trigonal CaIn2Si2 (P-3m1, #164)
functional: DFT (LDA)
density of states within about 0.2 eV of the Fermi energy: 0.150 states/eV per atom

orthorhombic CoPtNiSi3 (Pmm2, #25), uniaxial strain ε = -1.2% along [100]
functional: hybrid DFT (HSE06)
density of states within about 0.2 eV of the Fermi energy: 0.370 states/eV per atom

hexagonal WRh3 (P6_3/mmc, #194)
functional: hybrid DFT (HSE06)
density of states within about 0.2 eV of the Fermi energy: 0.558 states/eV per atom
VRH shear modulus G: 151.9 GPa
VRH Young's modulus: 395.0 GPa
C11: 524.4 GPa
C12: 201.0 GPa
C13: 233.6 GPa

cubic ScNi4Li (F-43m, #216)
functional: OFR2
density of states within about 0.2 eV of the Fermi energy: 0.895 states/eV per atom

cubic K2BiRuO6 (Fm-3m, #225)
functional: DFT-PBEsol
density of states within about 0.2 eV of the Fermi energy: 0.543 states/eV per atom
spin polarization around the Fermi energy: 64.69 %
highest spin magnetic moment among all atomic sites: 0.607 μ_B

AlCo3 (Pm-3m), +3% biaxial strain in the (001) plane, other dimensions held
functional: SCAN
density of states within about 0.2 eV of the Fermi energy: 0.414 states/eV per atom
average band velocity magnitude at E_F: 3.578 10⁵ m/s
spin polarization around the Fermi energy: -8.62 %
highest spin magnetic moment among all atomic sites: 1.574 μ_B
energy relative to the unstrained structure: 23.09 meV/atom
average in-plane normal stress (+ tensile, − compressive): 10.26 GPa

AlYZn4 (P6/mmm)
functional: DFT-PBEsol
density of states within about 0.2 eV of the Fermi energy: 0.301 states/eV per atom
VRH shear modulus G: 39.55 GPa
VRH Young's modulus: 102.8 GPa
C11: 160.9 GPa
C12: 66.80 GPa
C13: 47.69 GPa

cubic BiI (F-43m, #216)
functional: DFT (LDA)
density of states within about 0.2 eV of the Fermi energy: 1.213 states/eV per atom
average band velocity magnitude at E_F: 3.899 10⁵ m/s
ΔE relative to C2/m: 957.8 meV/atom

hexagonal GeP (P-6m2, #187)
functional: HSE06+D3(BJ)
density of states within about 0.2 eV of the Fermi energy: 0.335 states/eV per atom
average band velocity magnitude at E_F: 12.51 10⁵ m/s

hexagonal TiRuGa (P-62m, #189)
functional: hybrid DFT (HSE06)
density of states within about 0.2 eV of the Fermi energy: 0.190 states/eV per atom

Ca2Cu3 (P-3m1)
functional: DFT (LDA)
density of states within about 0.2 eV of the Fermi energy: 0.559 states/eV per atom

cubic Mg3Ca (Fm-3m, #225)
functional: DFT (LDA)
remark: doubtful: the k-mesh, or the interpolation on it, may be too coarse
density of states within about 0.2 eV of the Fermi energy: 0.593 states/eV per atom
average band velocity magnitude at E_F: 6.061 10⁵ m/s

BaAuCuGe2 (I-4m2)
functional: DFT (r2SCAN)
density of states within about 0.2 eV of the Fermi energy: 0.357 states/eV per atom
polarization-averaged intraband plasma energy: 5.146 eV
ab-plane unscreened plasma frequency: 4.814 eV
intraband plasma frequency ω_p (E ∥ c): 5.751 eV
direction-averaged ρλ: 15.04 10⁻¹⁶ Ω m²
product of resistivity and electron mean free path in the ab plane: 16.33 10⁻¹⁶ Ω m²

NbTiS3Te (P3m1)
functional: rVV10
density of states within about 0.2 eV of the Fermi energy: 0.749 states/eV per atom
VRH shear modulus G: 17.28 GPa
VRH Young's modulus: 45.84 GPa
C11: 109.3 GPa
C12: 63.42 GPa
C13: 10.70 GPa

tetragonal WPd8 (110) surface (I4/mmm, #139), film thickness 17.4 Å
functional: DFT-PBEsol
density of states within about 0.2 eV of the Fermi energy: 0.795 states/eV per atom

V3N (P-6m2)
functional: DFT (r2SCAN)
density of states within about 0.2 eV of the Fermi energy: 1.042 states/eV per atom
average band velocity magnitude at E_F: 2.311 10⁵ m/s